DFT results

formula	space group	case	functional	remark	substitution energy [eV]
RuB2	Pmmn	Y substituting for Ru, 1 in 8	PET-OMAD-S (machine-learned potential)	-	3.16
Ca2Ir4NiP3	#115	Cu dopant on an Ir site (Cu_Ir) (site 3 of 3), 1 in 12	r2SCAN+SOC	doubtful: it includes the strain energy of another functional's geometry	0.51
SnTe2	#186	Bi dopant on a Sn site (Bi_Sn), 1 in 8	vdW-DF3-opt1	doubtful: it includes the strain energy of another functional's geometry	0.07
α-TiAu	-	Mo dopant on an Au site (Mo_Au), 1 in 16	DFT (PBEsol)	-	1.97